According to PBEsol, CuMoV<sub>2</sub> [P4/mmm] has a unit cell volume (4 atoms) of 52.62 Å³.

According to PBEsol, ScAgCuIn [F-43m] has a unit cell volume of 276.3 Å³ and a number of formula units Z of 4.

At the PBE+D3(BJ) level, In<sub>2</sub>Te<sub>5</sub> [Cmc2<sub>1</sub>] shows a unit cell volume (Z = 4) of 937.5 Å³.

According to MS2, Hg<sub>3</sub>AsS<sub>4</sub>Br [P6<sub>3</sub>mc] has a unit cell volume (Z = 2) of 467.6 Å³.